We ran r2SCAN+D3(BJ) on BiAs3S6 [P21/m] and found that its unit cell volume (20 atoms) is 452.4 Å³.
We ran PET-OMat-S (machine-learned potential) on AlCoMnSi [F-43m, #216] and found that its unit cell volume (Z = 4) is 178.8 Å³.
When BeHg₄Se₅ [I-4, #82] is calculated with r2SCAN, the unit cell volume (Z = 2) is 528.4 Å³.
We ran r2SCAN on FeLiNi₂O₄ [P4/mmm, #123] and found that its unit cell volume is 69.76 Å³ and its number of atoms in the cell is 8.
When NbMo3S4Se4 [Pm] is calculated with PBE+D3(BJ), the unit cell volume is 224.8 Å³ and the number of atoms in the cell is 12.
When ordered Mg₀.₅Cd₀.₅S₀.₅Te₀.₅ [P3m1, #156] is calculated with PBEsol, the unit cell volume is 114.2 Å³, the number of atoms in the cell is 4 and the volume per atom is 28.54 Å³.
We ran r2SCAN+rVV10 on As₂MgMn₂ [P-3m1, #164] and found that its unit cell volume is 96.30 Å³, its number of formula units Z is 1 and its volume per atom is 19.26 Å³.
When Au₂LiNaSi₂ [Imm2, #44] is calculated with r2SCAN, the unit cell volume is 214.9 Å³ and the number of formula units Z is 2.
When CSbSc₂ [P6₃/mmc, #194] is calculated with AM05, the unit cell volume (Z = 2) is 140.1 Å³.
When InLaOSe₂ [Aem2, #39] is calculated with PBEsol, the unit cell volume (Z = 4) is 448.4 Å³.
We ran r2SCAN on hafnium orthosilicate (HfSiO₄) [R-3m, #166] and found that its unit cell volume (hexagonal axes) is 166.1 Å³ and its number of atoms in the cell is 18.
When Co₂H₁₂Ra₃ [P-3m1, #164] is calculated with r2SCAN, the unit cell volume is 230.2 Å³ and the number of formula units Z is 1.
When Co₅Pd₃Si₈ [Cm, #8] is calculated with r2SCAN, the unit cell volume is 406.5 Å³, the number of atoms in the cell is 32 and the volume per atom is 12.70 Å³.
We ran PBEsol on BFe₆Hf₂ [Fm-3m, #225] and found that its unit cell volume (Z = 4) is 419.8 Å³.
We ran r2SCAN on Au₂Ga₄Sc₃ [C2/m, #12] and found that its unit cell volume is 327.1 Å³ and its number of formula units Z is 2.
We ran PBEsol on diamond-cubic germanium [Fd-3m, #227] and found that its unit cell volume is 183.9 Å³ and its number of atoms in the cell is 8.
When HPRb [P1, #1] is calculated with HSE06, the unit cell volume is 175.5 Å³, the number of atoms in the cell is 6 and the volume per atom is 29.24 Å³.
When magnesium silicon arsenide (MgSiAs₂) [P-42c, #112] is calculated with r2SCAN, the unit cell volume (16 atoms) is 373.9 Å³ and the volume per atom is 23.37 Å³.
We ran OFR2 on bixbyite gallium(III) oxide and found that its unit cell volume is 799.2 Å³ and its number of atoms in the cell is 80.
When CrCuRbTe₂ [I-4m2, #119] is calculated with PBEsol, the unit cell volume (10 atoms) is 270.6 Å³.
We ran PBEsol on InB3P4 [P-43m] and found that its unit cell volume is 116.9 Å³ and its number of formula units Z is 1.
We ran MACE-MPA-0 (machine-learned potential) on Au₃MoPt₃W [I4mm, #107] and found that its unit cell volume (32 atoms) is 535.4 Å³.
We ran B3LYP on LuMoO4Cl [P-1] and found that its unit cell volume is 243.8 Å³ and its number of formula units Z is 2.
When antimony(V) oxide (Sb₂O₅) [C2/c, #15] is calculated with optB88-vdW, the unit cell volume (Z = 4) is 333.8 Å³.
We ran PBEsol on La2InGe [P4/mmm] and found that its unit cell volume is 107.9 Å³ and its number of atoms in the cell is 4.
When C₄Cr₂SiV [P3m1, #156] is calculated with PBEsol, the unit cell volume (Z = 1) is 82.04 Å³.
When marcasite osmium dinitride is calculated with r2SCAN, the unit cell volume is 54.30 Å³ and the number of atoms in the cell is 6.
When Sc₅Se₅Si [C2/m, #12] is calculated with r2SCAN, the unit cell volume (Z = 2) is 484.2 Å³ and the volume per atom is 22.01 Å³.
When CN₇Ta₂Ti₆ [R-3m, #166] is calculated with r2SCAN, the unit cell volume (hexagonal axes, 48 atoms) is 473.8 Å³ and the volume per atom is 9.870 Å³.
We ran PBEsol on AlAu₄Y₅ [P4/mmm, #123] and found that its unit cell volume (10 atoms) is 224.8 Å³.
When Cl₆HoSrTl [P-31c, #163] is calculated with r2SCAN+rVV10, the unit cell volume (Z = 2) is 580.3 Å³.
When C₃O₂Zr₈ [C2/m, #12] is calculated with r2SCAN, the unit cell volume (Z = 2) is 400.7 Å³.